Calculated properties

Task: estimate the DFT (r2SCAN) result for EuAg5 (P6/mmm).
Answer: E$_{form}$ -0.17 eV atom⁻¹

Q: What does MACE-MPA-0 (machine-learned potential) give for TaNb2W4Cu (R-3m)?
A: The second-order elastic constant C$_{44}$ is 61.43 GPa, the polycrystalline Poisson's ratio ν (Hill average) is 0.375, the longitudinal sound velocity v$_{l}$ (polycrystalline) is 4.873 km s⁻¹, the v$_{t}$ (polycrystal) is 2.177 km s⁻¹ and the Θ$_{D}$ (elastic) is 287.8 K.

Task: estimate the r2SCAN+rVV10 result for C$_{14}$H$_{8}$Br$_{2}$ (P2$_{1}$).
Answer: elastic stiffness constant C$_{44}$ 3.1 GPa, elastic stiffness constant C$_{55}$ 8.0 GPa, elastic stiffness constant C$_{66}$ 6.2 GPa, elastic stiffness constant C$_{15}$ -1.8 GPa, elastic stiffness constant C$_{25}$ 1.8 GPa and elastic stiffness constant C$_{35}$ -4.9 GPa

Q: What does r2SCAN+rVV10 give for GdIrBr$_{6}$ (C2)?
A: The cell volume per atom is 29.6 Å³/atom.

Q: What does r2SCAN+rVV10 give for AuSn$_{2}$Sb$_{2}$ (Pbam)?
A: The density of states at the Fermi level with spin-orbit coupling is 0.44 per eV per atom.

Q: What does DFT-PBEsol give for Ti$_{3}$VC$_{2}$Sn$_{2}$ (P3m1)?
A: The cell volume per atom is 14.2 Å³/atom.

Task: estimate the DFT-PBEsol result for MoFe$_{3}$ (Cmcm).
Answer: calculated bandgap energy 0.00 eV

Task: estimate the DFT-PBEsol result for the (110) surface of WNi3Zn2 (P4/mmm) (5.6 Å film).
Answer: DOS within ~0.2 eV of E$_{F}$ 0.698 states/eV per atom